First-principles data

crystal & space group & functional & result \\
\hline
Al$_7$Lu$_7$PbCaO$_{24}$ & P1 & PBE0 & volume of the unit cell (Z = 1) 414.8 Å³; volume per atom 10.37 Å³ \\
FeSb$_3$C$_8$N$_8$H$_{20}$F$_{24}$ & P1 & HSE06+D3 & unit cell volume 721.9 Å³; number of formula units Z 1 \\